Computed values

| Compound | Space group | Case | Theory | Remark | Insertion voltage V_ins (one Zn atom added) [V] | Partial atomic volume of a single added Zn atom [Å3] |
|---|---|---|---|---|---|---|
| Nb3SiC | Cmcm | interstitial Zn | r2SCAN meta-GGA | with one C atom pushed out of its site | -2.61 | 18.9 |